Formula; Space group; Case; Method; Remark; Result
MnFe3Si4; R3; -0.8% biaxial strain in the (0001) plane; r²SCAN; -; "density of states within about 0.2 eV of the Fermi level 0.554 states/eV per atom; spin polarisation near the Fermi level -76.92 %; largest spin moment on one atom 2.031 μB"
F₂O₆S₂Sn; #14; (010) surface plane, top layer 2 O, then S, OF and OF, from the bulk band edges; HSE; -; surface ionization energy 8.9 eV
Eu2H3I; P-3m1; -; r²SCAN; -; "electron density of states mass 1.6 m_e; effective density of conduction states at 300 K 4.9e+19 per cm³; distance to the next conduction band of its spin 0.00 eV; distance to the conduction bottom of the other spin 0.60 eV; hole mass 0.24 m_e; hole density of states mass 0.27 m_e"
P-4m2 InGaP2(112) [zincblende (110)] on I-42d CuInS2(110), fit 2; -; -; r2SCAN+rVV10 with HSE06 band edges; not checked against measurements; "valence offset (film less substrate) 0.18 eV; conduction offset (film less substrate) 0.77 eV"